DFT results

compound & symmetry & functional & 450 nm reflectance [%] & 550 nm reflectance [%] & 633 nm reflectance [%] & 650 nm reflectance [%] \\
\hline
NiHfTe (nickel hafnium telluride) & Cmcm & r2SCAN+rVV10 & 44 & 46 & 47 & 47 \\